crystal & space group & system & functional & mean-field Néel temperature by the fit to orders [K] & Curie-Weiss temperature by the fit to orders [K] & magnon bandwidth by the fit to orders [meV] & magnon speed by the fit to orders [km/s] \\
\hline
FeF4 & Fdd2 & transition: Néel & r2SCAN+U fit to orders & 40 & -42 & 6 & 1.9 \\